Computed values

1. hexagonal LuCoPb (P63/mmc): PET-OMat-S (machine-learned potential) frequency of the lowest Γ-point optical mode (negative values denote imaginary frequencies) -48.24 1/cm
2. rhombohedral AlZn3 (R-3m), +3% equibiaxial strain in (0001), other strain components zero: PBEsol frequency of the lowest Γ-point optical mode (negative values denote imaginary frequencies) 84.13 1/cm
3. tetragonal RuCoNiAl3 (P4mm), +2% equibiaxial strain in (110), other strain components zero: HSE06 frequency of the lowest Γ-point optical mode (negative values denote imaginary frequencies) 123.9 1/cm
4. tetragonal RbLiCl2 (P4/nmm), +1.6% [001] uniaxial strain: PBEsol frequency of the lowest Γ-point optical mode (negative values denote imaginary frequencies) 38.49 1/cm, average ε_∞ 2.603, static refractive index n(0) averaged over directions 1.613, linear birefringence (e-ray index minus o-ray index) -0.022